DFT results

PET-OMat-S (machine-learned potential) predicts that BaCu2As2 in P4/nmm has a volume of the conventional unit cell (Z = 2) of 203.2 Å³ and a volume per atom of 20.32 Å³.
r²SCAN+rVV10 gives La2UTc2 in C2/c a conventional cell volume (Z = 4) of 490.2 Å³.
r²SCAN+rVV10 gives YSc₂Pd₃ in #123 a volume of the unit cell (Z = 1) of 112.8 Å³.
r²SCAN+rVV10 gives U2TeSe2 in Pnma a cell volume (Z = 4) of 550.4 Å³.
r²SCAN+rVV10 predicts that Li₃AgSn in #160 has a unit cell volume (hexagonal axes) of 258.4 Å³, a number of formula units Z of 3 and a volume per atom of 17.23 Å³.
r2SCAN predicts that CdMg2ZnTe4 in Pmm2 has a cell volume V (8 atoms) of 261.8 Å³.
SevenNet-0 (machine-learned potential) gives Ag₂HgSiOTeSe₂ in #8 a unit cell volume (Z = 2) of 412.2 Å³.
r²SCAN+rVV10 predicts that Cu₃PO₄ in #164 has a unit-cell volume of 176.6 Å³ and a number of formula units Z of 2.
PBEsol predicts that MgGeAs2 in I-42d has a conventional cell volume (16 atoms) of 394.7 Å³.
SevenNet-0+D3(BJ) (machine-learned potential) gives Cd₄ZnS₃Te₂ in #160 a conventional cell volume (hexagonal axes) of 820.8 Å³, a number of atoms in the cell of 30 and a volume per atom of 27.36 Å³.
r²SCAN+rVV10 predicts that Na₄Al₃Si₃O₁₂(OH) in #161 has a volume of the unit cell (hexagonal axes, 144 atoms) of 1967 Å³.
PBE+D3(BJ) gives trigonal Mg₃As₂ a unit cell volume of 102.8 Å³, a number of formula units Z of 1 and a volume per atom of 20.56 Å³.